Computed values

As2Te5 [Fdd2] / GGA-PBEsol / volume of the conventional unit cell 2078 Å³ / number of formula units Z 8